CuAsOSe [P21]
functional: DFT-r2SCAN
constant-volume heat capacity (Cv, 50 K): 33.6 J/(mol K)
constant-volume heat capacity (Cv, 100 K): 58.8 J/(mol K)
constant-volume heat capacity (Cv, 200 K): 79.6 J/(mol K)
constant-volume heat capacity (Cv, 298 K): 88.0 J/(mol K)
constant-volume heat capacity (Cv, 600 K): 96.4 J/(mol K)
constant-volume heat capacity (Cv, 1000 K): 98.4 J/(mol K)

a-Si–N (62 at.% Si and 38 at.% N, mass density 2.821 g cm⁻³)
functional: r²SCAN+rVV10
remark: a learned potential made the glass
S_vib(300 K): 1.60 k_B per atom
zero point energy EZP: 92.1 meV/atom

Ta₀.₄Ti₀.₃₆Si₀.₂₄ amorphous alloy
functional: DFT-r2SCAN
remark: a learned potential made the glass
total DOS at the Fermi level: 0.75 per eV per atom
bare Sommerfeld coefficient: 2.2 ×10⁻⁴ k_B/K per atom

Ti₆CrFe₅ [Immm, no. 71]
functional: DFT-r2SCAN
energy above the convex hull: 33 meV/atom
cohesive energy of the solid: 4.73 eV/atom
D(EF): 0.58 per eV per atom
unrenormalized Sommerfeld coefficient γ0: 16.6 mJ/(mol K²)
ρ: 6.30 g/cm³

YRhPdGe2 [I-4m2]
functional: DFT-r2SCAN
energy above the convex hull: 39 meV/atom
cohesive energy of the solid: 5.14 eV/atom
D(EF): 0.56 per eV per atom
unrenormalized Sommerfeld coefficient γ0: 6.65 mJ/(mol K²)
ρ: 8.32 g/cm³

PdPuOTe₂ [P4/nmm, no. 129]
functional: DFT-r2SCAN
energy above the convex hull: 3 meV/atom
cohesive energy of the solid: 4.57 eV/atom
D(EF): 0.94 per eV per atom
unrenormalized Sommerfeld coefficient γ0: 11.00 mJ/(mol K²)
ρ: 9.30 g/cm³
formation energy with SOC: -1.629 eV/atom

BaPt₂Au₄ [I4/mmm, no. 139]
functional: DFT-r2SCAN
energy above the convex hull: 102 meV/atom
cohesive energy of the solid: 4.24 eV/atom
D(EF): 0.40 per eV per atom
unrenormalized Sommerfeld coefficient γ0: 6.58 mJ/(mol K²)
ρ: 15.74 g/cm³
formation energy with SOC: -0.357 eV/atom

MnPd₄Au₃ [I4/mmm, no. 139]
functional: DFT-r2SCAN
energy above the convex hull: 6 meV/atom
cohesive energy of the solid: 4.00 eV/atom
D(EF): 0.37 per eV per atom
unrenormalized Sommerfeld coefficient γ0: 6.96 mJ/(mol K²)
ρ: 14.04 g/cm³
formation energy with SOC: -0.265 eV/atom

Co₂NiPt₈ [C2/m, no. 12]
functional: DFT-r2SCAN
energy above the convex hull: 31 meV/atom
cohesive energy of the solid: 5.51 eV/atom
D(EF): 0.90 per eV per atom
unrenormalized Sommerfeld coefficient γ0: 23.4 mJ/(mol K²)
ρ: 18.32 g/cm³
formation energy with SOC: -0.086 eV/atom

CuGaGeS₄ [I4̄, no. 82]
functional: DFT-r2SCAN
vibrational entropy at 50 K: 18.9 J/(mol K)
vibrational entropy at 100 K: 61.6 J/(mol K)
vibrational entropy at 200 K: 140.0 J/(mol K)
vibrational entropy at 298 K: 198.8 J/(mol K)
vibrational entropy at 600 K: 312.9 J/(mol K)
vibrational entropy at 1000 K: 400.4 J/(mol K)

Cr [Im-3m]
functional: PBEsol+DMFT
γel: 1.907 mJ/(mol K²)
experimental value: Sommerfeld coefficient = 1.4 mJ/(mol K²) (bcc)

LiCoGe [P4/nmm]
functional: DFT-r2SCAN
energy above the convex hull: 0.0 meV/atom
cohesive energy of the solid: 3.62 eV/atom
D(EF): 0.28 per eV per atom
unrenormalized Sommerfeld coefficient γ0: 1.95 mJ/(mol K²)
ρ: 5.25 g/cm³

CaMgAg₄Zn₂ [R3̄m, no. 166]
functional: DFT-r2SCAN
energy above the convex hull: 82 meV/atom
cohesive energy of the solid: 2.41 eV/atom
D(EF): 0.30 per eV per atom
unrenormalized Sommerfeld coefficient γ0: 5.68 mJ/(mol K²)
ρ: 6.97 g/cm³

MgTi₂MnIr₂Al₂ [P4̄m2, no. 115]
functional: DFT-r2SCAN
energy above the convex hull: 13 meV/atom
cohesive energy of the solid: 5.19 eV/atom
D(EF): 0.24 per eV per atom
unrenormalized Sommerfeld coefficient γ0: 4.64 mJ/(mol K²)
ρ: 8.63 g/cm³
formation energy with SOC: -0.723 eV/atom

Ag₃TeSe [R32, no. 155]
functional: DFT-r2SCAN
energy above the convex hull: 40 meV/atom
cohesive energy of the solid: 2.75 eV/atom
D(EF): 0.18 per eV per atom
unrenormalized Sommerfeld coefficient γ0: 2.15 mJ/(mol K²)
ρ: 7.46 g/cm³
formation energy with SOC: -0.069 eV/atom

La₂Co₁₇ [R3̄m, no. 166], double counting: fixed, bands: pbesol, kelvin: 600
functional: PBEsol+DMFT at 600 K with a fixed double counting
relative DMFT spectral weight of the magnetic ions at the poorer gap edge (taken as 0 for no gap or a gap set by a wide band): 0.00 %
electronic heat capacity coefficient by DMFT: 361 mJ/(mol K²)